Calculated properties

Q: What does HSE06 give for rhombohedral ZnCoSe₂ [#160]?
A: The calculated direct band gap is 2.45 eV.

Q: What does PBEsol give for LiGdIrH6 [F-43m]?
A: The PBEsol band gap excluding f states (at the Hubbard-I valence) is 0.0 eV.